With r2SCAN with HSE06 band edges, we obtain for the Pd$_{Bi}$ defect in monoclinic Bi$_2$PdZrO$_6$ [C2, #5] an unpaired electron count at charge 0 of 1, an unpaired electron count at charge -1 of 0.00, an unpaired electron count at charge -2 of 1 and an unpaired electron count at charge -3 of 0.00.
Calculations on the V$_{O}$ defect in rhombohedral HfNb$_3$O$_6$ [R$\bar{3}$, #148] (site 18f at 0.02 0.2 0.67) with r2SCAN with HSE06 band edges (remark: further charges may be stable) yield an unpaired electron count at charge 0 of 0.00, an unpaired electron count at charge -1 of 1 and an unpaired electron count at charge -2 of 0.00.